GGA-PBE run on galena (PbS) in Fm-3m finished: conventional cell volume = 217.3 Å³, number of atoms in the cell = 8, volume per atom = 27.17 Å³
optB86b-vdW run on monoclinic BaScSb2 in P21/c, monoclinic finished: conventional cell volume (Z = 4) = 530.6 Å³
GGA-PBEsol run on monoclinic Zr2HfPdSi4 in Pm, monoclinic finished: conventional cell volume (Z = 1) = 132.6 Å³, volume per atom = 16.58 Å³
r2SCAN meta-GGA run on orthorhombic Nb3NiB7 in Cmcm, orthorhombic finished: conventional cell volume (Z = 4) = 401.7 Å³